{"formula": "cubic In2O3", "case": "tin–fluorine complex (Sn_In–F_i)", "xc": "HSE06", "remark": "Sn_In–F_i(+1) is lower with its parts further apart", "transition level above valence band (+1/0) [eV]": 0.41, "transition level below conduction band (+1/0) [eV]": 2.19}
{"formula": "Ga2TeS2", "sg": "I41md", "case": "Te on Ga's site", "xc": "r2SCAN+rVV10 with HSE06 band edges", "remark": "further charges may be stable", "transition level above valence band (0/-1) [eV]": 1.36, "transition level below conduction band (0/-1) [eV]": 1.65, "transition level above valence band (-1/-3) [eV]": 2.08, "transition level below conduction band (-1/-3) [eV]": 0.94}